Q: What does r2SCAN give for Zr5C2N3 (#166)?
A: The unit cell volume (hexagonal axes, Z = 3) is 374.7 Å³.

Q: What does PBE give for W3SiC4 (#215)?
A: The unit cell volume (8 atoms) is 100.2 Å³.

Task: estimate the r2SCAN result for Cu9BaGe4 (#140).
Answer: unit cell volume (Z = 4) 821.5 Å³

Q: What does PBEsol give for Sc5Pt4Ga (P4/mmm)?
A: The unit cell volume (10 atoms) is 175.3 Å³.